When YbSr (Fd-3m) is calculated with r²SCAN, the cell volume V is 713.6 Å³ and the number of formula units Z is 8.

When NbLa3O7 (C2221) is calculated with r²SCAN, the cell volume V (44 atoms) is 672.3 Å³.